When Bi<sub>2</sub>AmO<sub>4</sub>I in #123 is calculated with r2SCAN, the mean atomic volume is 19.1 Å³ per atom.
We ran LDA on ordered Bi<sub>2</sub>Te<sub>0.5</sub>Se<sub>2.5</sub> in #8 and found that its computed band gap E<sub>g</sub> is 0.21 eV.
We ran r2SCAN with HSE06 band edges on an antimony-on-tin substitution (Sb<sub>Sn</sub>) in RbSn<sub>2</sub>(PO<sub>4</sub>)<sub>3</sub> in #148 (6c position, (x, y, z) = (0, 0, 0.34), growth chemical potentials minimizing the defect's E<sub>form</sub>) and found that its formation energy E<sub>f</sub> of the defect with charge +1 for a Fermi level at the top of the valence band is -2.96 eV and its formation energy E<sub>f</sub> of the defect with charge -1 for a Fermi level at the top of the valence band is 4.80 eV.
We ran HSE06 on niobium phosphide in #63 and found that its frequency of the lowest Γ-point optical mode (negative values denote imaginary frequencies) is 96.06 1/cm.
We ran r2SCAN with HSE06 band edges on a cobalt-on-lithium substitution (Co<sub>Li</sub>) in LiBeN in #14 (Δμ at the growth limit of lowest defect ΔH<sub>f</sub>) and found that its defect formation energy with E<sub>F</sub> halfway between the VBM and CBM is 1.74 eV.
We ran r2SCAN+U on manganese(II) metaphosphate in #15 (absolute temperature 300 K) and found that its 50% quantile of the κ<sub>L</sub>-weighted phonon frequency distribution for a 100 nm grain size is 90 1/cm.
We ran r2SCAN with HSE06 band edges on Ta5Sb4 on Ge(111) (remark: this method failed its lab check) and found that its electron barrier height is 0.60 eV and its hole barrier height is 0.05 eV.
We ran r2SCAN on CaZn<sub>3</sub>S<sub>2</sub>Se<sub>2</sub> in #38 and found that its frequency of the lowest Γ-point optical mode (negative values denote imaginary frequencies) is -54.17 1/cm, its average electronic part of the relative permittivity is 5.732 and its static refractive index n(0) averaged over directions is 2.394.